First-principles data

Within r2SCAN meta-GGA, chalcopyrite AuInTe$_{2}$ is found to have a unit cell volume of 533.8 Å³ and a number of atoms in the cell of 16.

Within GGA-PBEsol, hexagonal CeCo2Al3 in P6/mmm is found to have a unit cell volume (6 atoms) of 93.27 Å³.

Within GGA-PBEsol, In2SSe2 in Cm is found to have a unit cell volume (Z = 2) of 276.6 Å³ and a volume per atom of 27.66 Å³.

MgHg3STe3 in Cm was studied in r2SCAN meta-GGA, where its conventional cell volume (16 atoms) equals 516.2 Å³.

tetragonal Ba$_{2}$Ca$_{2}$SbBiS in I4mm was studied in r2SCAN meta-GGA, where its unit cell volume equals 504.1 Å³ and its number of formula units Z equals 2.

Within DFT-LDA, trigonal RhNi$_{2}$Al$_{3}$ in P$\bar{3}$m1 is found to have a volume of the unit cell (Z = 1) of 72.14 Å³.

Within r2SCAN meta-GGA, tetragonal TiW$_{2}$ in I4/mmm is found to have a cell volume V (Z = 2) of 95.59 Å³.

Within GGA-PBEsol, LaAl4AgS8 in R3m is found to have a conventional cell volume (hexagonal axes, Z = 3) of 842.0 Å³.

hexagonal UAu$_{2}$ in P6/mmm was studied in DFT-LDA (remark: not the ground state), where its cell volume (Z = 1) equals 56.76 Å³ and its volume per atom equals 18.92 Å³.

Within r2SCAN meta-GGA, orthorhombic BiMg$_{2}$O$_{2}$(PO$_{4}$) in Pnma is found to have a unit cell volume (Z = 4) of 491.2 Å³.

Within r²SCAN+rVV10, CsScBr3 in P63/mmc is found to have a volume of the unit cell of 321.7 Å³, a number of atoms in the cell of 10 and a volume per atom of 32.17 Å³.

orthorhombic SnPN$_{3}$ in Amm2 was studied in DFT-LDA, where its unit cell volume (10 atoms) equals 136.7 Å³.